First-principles data

- S2O5F2 (space group P-42_1c): r²SCAN+rVV10 ΔEf -1.45 eV/atom
- Sn2O3 (space group P2_1/c): optB86b-vdW ΔEf -1.65 eV/atom
- CsSb4O6I (space group P6/mmm): r²SCAN+rVV10 ΔEf -1.47 eV/atom
- La2O2Te (space group P-3m1): SevenNet-l3i5 (machine-learned potential) ΔEf -2.96 eV/atom
- SnGeO3 (space group R-3): MACE-MPA-0 (machine-learned potential) (remark: doubtful: it includes the strain energy of another functional's geometry) ΔEf -1.52 eV/atom
- PtPd2Al (space group Fmmm): r²SCAN ΔEf -0.68 eV/atom
- Cd2SeTe (space group P3m1): optB88-vdW (remark: doubtful: it includes the strain energy of another functional's geometry) ΔEf -0.48 eV/atom
- Ca3La6BiP2S6 (space group R-3): r²SCAN ΔEf -2.14 eV/atom